Simulation summary

formula  space group  theory  net magnetic moment [μB per atom]
NaIn2PuBr6  R3  r²SCAN+rVV10  0.50